{"formula": "Ba₃Fe₂PbO₉", "sg": "P3̄m1", "xc": "vdW-DF2", "remark": "not the ground state", "total spin moment [μB per formula unit]": 7.72}
{"formula": "MoSi", "sg": "P213", "xc": "r2SCAN meta-GGA", "magnetic moment [μB per formula unit]": 0.00}
{"formula": "wolframite-type ScTaO₄", "xc": "r2SCAN+rVV10", "total spin moment per formula unit [μB]": 0.00}
{"formula": "ZnBe2S3", "sg": "Imm2", "xc": "r2SCAN meta-GGA", "total magnetic moment per formula unit [μB]": 0.00}
{"formula": "CaVSb2", "sg": "R3m", "xc": "LAK", "remark": "another spin order may be lower", "net magnetic moment [μB per formula unit]": 1.82}
{"formula": "DyPdSi", "sg": "Pnma", "xc": "r2SCAN meta-GGA", "remark": "4f moments left out", "magnetic moment [μB per formula unit]": 0.00}
{"formula": "PdHg", "sg": "P6₃/mmc", "xc": "r2SCAN meta-GGA", "net moment per formula unit [μB]": 0.00}
{"formula": "Ba₄Ti₃O₁₀", "sg": "Fmm2", "xc": "r2SCAN meta-GGA", "total spin moment per formula unit [μB]": 0.00}
{"formula": "Mo2N3", "sg": "P6322", "xc": "r2SCAN meta-GGA", "total spin moment [μB/formula unit]": 0.00}
{"formula": "TlMnSbTe₃", "sg": "P2₁/m", "xc": "r2SCAN+rVV10", "total magnetic moment per formula unit [μB]": 0.00}
{"formula": "Ca₄MnO₅", "sg": "C2/m", "xc": "r2SCAN+U", "total magnetic moment [μB per formula unit]": 0.00}
{"formula": "Sr4Ta2O9", "sg": "P-3c1", "xc": "r2SCAN+rVV10", "total spin moment [μB per formula unit]": 0.00}
{"formula": "Zn₃MnS₄", "sg": "P4̄m2", "xc": "r2SCAN meta-GGA", "total magnetic moment [μB per formula unit]": 0.00}
{"formula": "TiAu₂Ga", "sg": "P4/mmm", "xc": "WC", "remark": "another spin order may be lower", "magnetic moment [μB per formula unit]": 0.81}
{"formula": "Li₆BaPd₂", "sg": "P6/mmm", "xc": "r2SCAN meta-GGA", "magnetic moment [μB/formula unit]": 0.00}
{"formula": "MnFeAl₄O₈", "sg": "I4̄m2", "xc": "PBE+U", "remark": "another spin order may be lower", "net magnetic moment [μB per formula unit]": 0.99}
{"formula": "TiTcO4", "sg": "P21/c", "xc": "r2SCAN+U", "total spin moment [μB/formula unit]": 0.00}
{"formula": "ZnMnCr₄S₈", "sg": "F4̄3m", "xc": "r2SCAN meta-GGA", "magnetic moment [μB/formula unit]": 7.0}
{"formula": "Ag2CdGeS4", "sg": "Pmn21", "xc": "r2SCAN meta-GGA", "magnetic moment per formula unit [μB]": 0.00}
{"formula": "Ni₂Pt₃", "sg": "C2/m", "xc": "r2SCAN meta-GGA", "net moment [μB/formula unit]": 2.97}
{"formula": "Th₅Pt₄Cd", "sg": "Pbam", "xc": "r2SCAN meta-GGA", "total spin moment [μB per formula unit]": 0.54}
{"formula": "PbIn2Te4", "sg": "P4/nbm", "xc": "r2SCAN+rVV10", "total spin moment per formula unit [μB]": 0.00}
{"formula": "BaMgZnP2", "sg": "Pnma", "xc": "r2SCAN meta-GGA", "total magnetic moment per formula unit [μB]": 0.00}
{"formula": "NaEuTi2O6", "sg": "Pmc21", "xc": "r2SCAN meta-GGA", "total spin moment [μB per formula unit]": 6.0}
{"formula": "Bi2Ti2PoS4", "sg": "P-6m2", "xc": "r2SCAN+D4", "total spin moment [μB per formula unit]": 0.00}
{"formula": "SrCu₂GeSe₄", "sg": "P3₁21", "xc": "r2SCAN meta-GGA", "total magnetic moment [μB per formula unit]": 0.00}
{"formula": "Sr₃Ca₂Ga₂", "sg": "C2/m", "xc": "r2SCAN meta-GGA", "magnetic moment per formula unit [μB]": 0.20}
{"formula": "Ba₅SrPb₂Ti₃SnO₁₈", "sg": "P1", "xc": "r2SCAN meta-GGA", "total magnetic moment [μB per formula unit]": 0.00}
{"formula": "Cs₂MgH₄", "sg": "I4/mmm", "xc": "r2SCANh", "total magnetic moment per formula unit [μB]": 0.00}
{"formula": "Ce₃GaN", "sg": "Pm3̄m", "xc": "PBEsol+SOC", "total magnetic moment [μB per formula unit]": 1.57}
{"formula": "MnW", "sg": "Pm-3m", "xc": "GGA-PBEsol", "remark": "doubtful", "net magnetic moment [μB/formula unit]": 0.41}
{"formula": "La₂Pt₉B₆", "sg": "P6/mmm", "xc": "GGA-PBE", "magnetic moment [μB/formula unit]": 0.55}